With PBEsol, with HSE06's band energies, we obtain for β-Ga2Se3 a hole transport relaxation time τh of 16 fs, a mobility of holes along the most favourable axis, computed using full matrix elements of 98 cm2/V·s, a magnitude of the Seebeck coefficient at a hole concentration of 10¹⁸ cm⁻³ in that model of 440 μV K⁻¹, a density of states effective mass m*d of holes from HSE06 bands of 0.80 mₑ, a μ(m*_DOS/m0)^(3/2) for electrons of 36 cm2/V·s and a weighted hole mobility μ(m*_DOS/me)^(3/2) of 36 cm2/V·s.